Calculated properties

r2SCAN with HSE06 band edges gives N on S's site in Mg2HgCdS4 in I-42m a (2+/+) CTL below the CBM of 2.15 eV.
r²SCAN predicts that ScZr2 in Immm has a D_calc of 5.33 g/cm^3, a formation energy ΔE_cp relative to the most competing phases of 72 meV/atom, a cohesive energy of 5.08 eV atom⁻¹ and a density of states at the Fermi energy of 1.32 per eV per atom.
r²SCAN predicts that La2PdO4 in P4/ncc, no. 130 (temperature: 300 K) has an ω at 50% κ_ph accumulation (100 nm grains) of 61 cm⁻¹ and an ω at 90% κ_ph accumulation (100 nm grains) of 178 cm⁻¹.
HSE06 + SOC predicts that the In0.25Al0.3125Ga0.4375N/GaN interface, coherently strained to (0001)-oriented GaN (remark: this method failed a lab check: barrier for holes) has a valence band lineup (first layer measured from the second layer) of 0.000750 eV.